antifluorite lithium telluride (Fm-3m, No. 225), hole transport by r2SCAN+SOC → thermoelectric power at 600 K and a carrier density of 1e+18 cm⁻³ 618 uV/K, thermoelectric power at 600 K and a carrier density of 1e+19 cm⁻³ 421 uV/K, thermoelectric power at 600 K and a carrier density of 1e+20 cm⁻³ 231 uV/K, thermoelectric power at 600 K and a carrier density of 1e+21 cm⁻³ 88 uV/K